{"compound": "ordered Mg3Sb1.5As0.5", "space_group": "Cm", "method": "DFT (PBE)", "unit cell volume [Å³]": 508.1, "number of atoms in the cell": 20}
{"compound": "manganese nickel antimonide (MnNi12Sb3)", "space_group": "P4/mmm", "method": "DFT (PBEsol)", "unit cell volume [Å³]": 192.6, "number of atoms in the cell": 16}
{"compound": "Ca2IrRhZn4 intermetallic", "space_group": "Amm2", "method": "HSEsol+SOC", "unit cell volume (Z = 2) [Å³]": 300.6, "volume per atom [Å³]": 18.79}
{"compound": "Al3PAs2", "space_group": "P3m1", "method": "GFN1-xTB (tight binding)", "unit cell volume [Å³]": 129.1, "number of formula units Z": 1}
{"compound": "mercury zinc sulfide (Hg2ZnS3)", "space_group": "P3m1", "method": "r2SCAN meta-GGA", "unit cell volume (Z = 1) [Å³]": 142.4}
{"compound": "DyZnSb2", "space_group": "P4/nmm", "method": "r2SCAN meta-GGA", "unit cell volume (Z = 2) [Å³]": 195.5, "volume per atom [Å³]": 24.44}
{"compound": "LiF", "space_group": "Fm-3m", "method": "DFT (PBEsol)", "unit cell volume (8 atoms) [Å³]": 65.08, "volume per atom [Å³]": 8.135}
{"compound": "Pd3Cu", "space_group": "P63/mmc", "method": "HSEsol+SOC", "unit cell volume (Z = 2) [Å³]": 110.3, "volume per atom [Å³]": 13.79}
{"compound": "platinum palladium nickel germanide (PtPd2NiGe4)", "space_group": "Pm", "method": "r2SCAN meta-GGA", "unit cell volume [Å³]": 124.4, "number of atoms in the cell": 8, "volume per atom [Å³]": 15.55}
{"compound": "Sc5InN6", "space_group": "Cmmm", "method": "DFT (PBE)", "unit cell volume [Å³]": 283.2, "number of formula units Z": 2, "volume per atom [Å³]": 11.80}
{"compound": "SrPdIn intermetallic", "space_group": "P-6m2", "method": "DFT (PBEsol)", "unit cell volume [Å³]": 79.20, "number of atoms in the cell": 3}
{"compound": "spinel CuAl5S8", "method": "PET-OMat-S+D3(BJ) (machine-learned potential)", "unit cell volume [Å³]": 968.5, "number of atoms in the cell": 56, "volume per atom [Å³]": 17.30}